Computed values

Q: What does DFT (r2SCAN) give for rhombohedral C2MoSi [R3m, rhombohedral]?
A: The volume of the conventional unit cell (hexagonal axes, 12 atoms) is 139.3 Å³ and the volume per atom is 11.61 Å³.

Q: What does BEEF-vdW give for hexagonal AuC2GaTi4 [P-6m2, hexagonal]?
A: The volume of the conventional unit cell is 111.9 Å³ and the number of atoms in the cell is 8.

Task: estimate the DFT (r2SCAN) result for monoclinic Ge2HfO8Zr [Cm, monoclinic].
Answer: cell volume 308.8 Å³ and number of formula units Z 2

Q: What does optB88-vdW give for Al2SeSH2 [P1]?
A: The cell volume V (12 atoms) is 242.2 Å³ and the volume per atom is 20.18 Å³.

Task: estimate the DFT-PBEsol result for rhombohedral AlBiO3 [R3m, rhombohedral].
Answer: unit cell volume (hexagonal axes) 166.5 Å³ and number of atoms in the cell 15

Q: What does r2SCAN+rVV10 give for monoclinic Cl4O2Rb2U [C2/m, monoclinic]?
A: The unit cell volume is 463.1 Å³ and the number of formula units Z is 2.

Task: estimate the hybrid DFT (HSE06) result for HgZn5S4Te2 [R3].
Answer: unit cell volume (hexagonal axes) 854.6 Å³, number of formula units Z 3 and volume per atom 23.74 Å³

Q: What does PET-OMAD-S (machine-learned potential) give for monoclinic HfO2 [P2_1/c, monoclinic]?
A: The unit cell volume is 135.9 Å³, the number of formula units Z is 4 and the volume per atom is 11.32 Å³.

Task: estimate the PET-MAD-S 1.6 (machine-learned potential) result for rhombohedral Al4Ga2InN7 [R3m, rhombohedral].
Answer: volume of the unit cell (hexagonal axes) 478.8 Å³ and number of formula units Z 3

Q: What does LAK give for monoclinic Li7P5 [Cm, monoclinic]?
A: The volume of the unit cell (Z = 2) is 389.3 Å³ and the volume per atom is 16.22 Å³.

Q: What does PET-OMat-S (machine-learned potential) give for tetragonal Ca2O6ScTa [P4/mmm, tetragonal]?
A: The unit cell volume is 131.9 Å³, the number of formula units Z is 1 and the volume per atom is 13.19 Å³.

Task: estimate the DFT (r2SCAN) result for tetragonal NbTi2Zn [I4/mmm, tetragonal].
Answer: unit cell volume (8 atoms) 131.3 Å³